DFT results

HfMnN$_2$ (P6$_3$mc); DFT-r2SCAN; unit cell volume 98.32 Å³; number of formula units Z 2; volume per atom 12.29 Å³
ZnIrHfMg (F$\bar{4}$3m); r²SCAN-L; unit cell volume (16 atoms) 265.2 Å³
Zr2AlSi2 (P4/mbm); DFT-r2SCAN; unit cell volume (10 atoms) 171.9 Å³
Sc$_6$Mg$_2$C (Fm$\bar{3}$m); DFT (LDA); unit cell volume (Z = 4) 734.8 Å³
AgInBaSSe$_2$ (Cmcm); DFT-PBEsol; unit cell volume (24 atoms) 582.0 Å³; volume per atom 24.25 Å³
CuPt$_2$ (I4/mmm); EAM (force field); unit cell volume 81.45 Å³; number of atoms in the cell 6
MnFeNaO$_4$ (Imma); PET-OMat-S (machine-learned potential) (remark: not the ground state); unit cell volume (28 atoms) 324.9 Å³; volume per atom 11.60 Å³
Pd$_3$S$_2$ (R32); DFT-HSE06; unit cell volume (hexagonal axes) 256.2 Å³; number of atoms in the cell 15